DFT results

the (001) PtNi2 surface [Cmcm] (thickness t = 9.2 Å) was studied in HSE06 (remark: doubtful: it includes the strain energy of another functional's geometry), where its surface energy equals 1.67 J/m².

Within HSE06, the (100) ScZr2Au6 surface [C2/m] (thickness t = 8.6 Å) (remark: doubtful: it includes the strain energy of another functional's geometry) is found to have a surface energy of 1.82 J/m².

Within HSE06, the (100) SrMgAg5 surface [I-4m2] (thickness t = 7.2 Å) (remark: doubtful: it includes the strain energy of another functional's geometry) is found to have a surface energy of 0.81 J/m².

Within r²SCAN, the (112) D022 HfAl3 surface [I4/mmm] is found to have a surface energy of 1.64 J/m².

the (110) SrZrPd2 surface [P4/mmm] (thickness t = 4.8 Å) was studied in r²SCAN, where its surface energy equals 0.88 J/m².

the (11-1) TlCdB5O10 surface [P21/c] was studied in r²SCAN, where its surface energy equals 0.79 J/m².

Within r²SCAN+rVV10, the (116) surface of CsAu2Cd2 [I4/mmm] is found to have a surface energy of 0.54 J/m².

the (101) V5B6 surface [Cmmm] was studied in r²SCAN, where its surface energy equals 3.38 J/m².

the (10-10) SnGe4O9 surface [P321] was studied in r²SCAN, where its surface energy equals 0.73 J/m².

the (100) VGeSb surface [P4/nmm] (thickness t = 3.6 Å) was studied in r²SCAN+SOC (remark: doubtful: it includes the strain energy of another functional's geometry), where its surface energy equals 0.97 J/m².

Within r²SCAN, the (0001) Sr7LaTa6V2O24 surface [R3] is found to have a surface energy of 1.32 J/m².

Within r²SCAN+D3(BJ)-ATM, the (11-20) surface of Mg2CdZnSe4 [P3m1] (6.3 Å film) (remark: doubtful: it includes the strain energy of another functional's geometry) is found to have a surface energy of 0.52 J/m².

the (001) NbAs2 surface [C2/m] (outermost layer As, subsurface Nb) was studied in r²SCAN, where its surface energy equals 1.56 J/m².

The (111) surface of NaBiS2 [Fdd2] was studied in r²SCAN, where its surface energy equals 0.37 J/m².

Within r²SCAN+rVV10, the (20-1) Cs2GeSe3 surface [C2/m] (outermost layer Cs, subsurface Se) is found to have a surface energy of 0.33 J/m².

the (10-10) La3RuIn surface [P63/mmc] (thickness t = 19.5 Å) was studied in HSEsol (remark: doubtful: it includes the strain energy of another functional's geometry), where its surface energy equals 0.67 J/m².